Computed values

Within hybrid DFT (HSE06), alpha-O₈S₂Zr (temperature: 300) is found to have a largest principal value of the lattice thermal conductivity tensor at room temperature (HSE06, phonon BTE) of 1.57 W/(m K), a Tr(κL)/3 of the isotope-pure crystal at room temperature from the phonon Boltzmann equation with HSE06 of 1.34 W/(m K), a 4ph share of the total scattering rate of heat-carrying phonons at room temperature (HSE06 phonon BTE) of 34.1 %, a cutoff MFP giving half of the total lattice thermal conductivity at room temperature by the BTE with the HSE06 hybrid functional of 2.5 nm, a 300 K lattice thermal conductivity (LTC) along a from the Peierls–Boltzmann equation using HSE06 of 1.27 W/(m K) and a HSE06-BTE κl ∥ b at room temperature of 1.57 W/(m K).

Within hybrid DFT (HSE06), Ga₃NaP₄Sn [P3m1] (temperature: 300) is found to have a largest principal value of the lattice thermal conductivity tensor at room temperature (HSE06, phonon BTE) of 11.24 W/(m K), a Tr(κL)/3 of the isotope-pure crystal at room temperature from the phonon Boltzmann equation with HSE06 of 8.31 W/(m K), a 4ph share of the total scattering rate of heat-carrying phonons at room temperature (HSE06 phonon BTE) of 17.4 %, a cutoff MFP giving half of the total lattice thermal conductivity at room temperature by the BTE with the HSE06 hybrid functional of 42.7 nm, a 300 K lattice thermal conductivity (LTC) along a from the Peierls–Boltzmann equation using HSE06 of 11.24 W/(m K) and a HSE06-BTE κl ∥ b at room temperature of 11.24 W/(m K).

GaO₃Sc [I4̄m2] (temperature: 300) was studied in hybrid DFT (HSE06), where its largest principal value of the lattice thermal conductivity tensor at room temperature (HSE06, phonon BTE) equals 29.96 W/(m K), its Tr(κL)/3 of the isotope-pure crystal at room temperature from the phonon Boltzmann equation with HSE06 equals 25.34 W/(m K), its 4ph share of the total scattering rate of heat-carrying phonons at room temperature (HSE06 phonon BTE) equals 6.7 %, its cutoff MFP giving half of the total lattice thermal conductivity at room temperature by the BTE with the HSE06 hybrid functional equals 35.5 nm, its 300 K lattice thermal conductivity (LTC) along a from the Peierls–Boltzmann equation using HSE06 equals 29.96 W/(m K) and its HSE06-BTE κl ∥ b at room temperature equals 29.96 W/(m K).